Computed values

When Ti2SnC MAX phase (P63/mmc) is calculated with r²SCAN, the volume of the conventional unit cell (Z = 2) is 119.2 Å³.

We ran r²SCAN on Pd₉WMg₂ (P4/mmm) and found that its volume of the conventional unit cell is 181.1 Å³, its number of atoms in the cell is 12 and its volume per atom is 15.09 Å³.

We ran HSEsol on Ni₂HfSi₂ (I4/mmm) and found that its volume of the conventional unit cell (10 atoms) is 130.7 Å³ and its volume per atom is 13.07 Å³.

We ran optPBE-vdW on TaV4Pd (Cmmm) and found that its volume of the conventional unit cell (12 atoms) is 175.7 Å³.

When InRhLi₂ (Pmmm) is calculated with r²SCAN+rVV10, the volume of the conventional unit cell is 61.68 Å³ and the number of formula units Z is 1.

When TiKCsF₆ (P312) is calculated with r²SCAN+D3(BJ), the volume of the conventional unit cell is 190.9 Å³ and the number of formula units Z is 1.

When Tl2ICl (Pm) is calculated with optPBE-vdW, the volume of the conventional unit cell is 152.5 Å³ and the number of formula units Z is 1.

When WNb₃Ta₄ (P4/mmm) is calculated with r²SCAN, the volume of the conventional unit cell is 141.9 Å³ and the number of atoms in the cell is 8.

We ran vdW-DF3-opt2 on AlKSe₂ (C2) and found that its volume of the conventional unit cell (16 atoms) is 527.2 Å³.

When Be₂Ru (P6̄2m) is calculated with r²SCAN, the volume of the conventional unit cell is 85.50 Å³, the number of atoms in the cell is 9 and the volume per atom is 9.500 Å³.

When MnZn₄Te₄Se (I4̄) is calculated with r²SCAN, the volume of the conventional unit cell is 557.8 Å³ and the number of atoms in the cell is 20.

We ran LDA on ScAlN2 (C2/m) and found that its volume of the conventional unit cell is 228.6 Å³ and its number of formula units Z is 6.

We ran GGA-PBE on MnRbF₄ (P4/mmm) and found that its volume of the conventional unit cell is 100.4 Å³, its number of formula units Z is 1 and its volume per atom is 16.74 Å³.

When CuLa₂KS₆ (C2/c) is calculated with r²SCAN+rVV10, the volume of the conventional unit cell (40 atoms) is 974.4 Å³.

We ran GGA-PBEsol on ScInB₂P₄ (I4̄2m) and found that its volume of the conventional unit cell (Z = 2) is 264.4 Å³.

We ran GGA-PBEsol on CaAs₂ (P2₁/m) and found that its volume of the conventional unit cell (6 atoms) is 131.9 Å³.

When AlZn₂Pt₃Zr₃ (Amm2) is calculated with r²SCAN, the volume of the conventional unit cell (18 atoms) is 315.0 Å³.

When Ba4SiGeO4Se4 (Pm) is calculated with MACE-MPA-0 (machine-learned potential), the volume of the conventional unit cell is 341.0 Å³, the number of atoms in the cell is 14 and the volume per atom is 24.36 Å³.

We ran r²SCAN+rVV10 on Sr2LaBiO6 (P21/c) and found that its volume of the conventional unit cell (Z = 2) is 314.6 Å³.

When Sn₃HfO₈ (P422) is calculated with HSE, the volume of the conventional unit cell (Z = 1) is 132.2 Å³.

We ran r²SCAN on Sn₇TiO₁₆ (Immm) and found that its volume of the conventional unit cell is 570.2 Å³ and its number of atoms in the cell is 48.

We ran MACE-MPA-0 (machine-learned potential) on Co₂Fe₄Mn (Fmm2) and found that its volume of the conventional unit cell (28 atoms) is 323.5 Å³.

When Cr₅WV₆ (Cmmm) is calculated with r²SCAN, the volume of the conventional unit cell is 311.5 Å³ and the number of atoms in the cell is 24.

We ran r²SCAN on AuAgPd₆ (C2/m) and found that its volume of the conventional unit cell is 248.3 Å³ and its number of formula units Z is 2.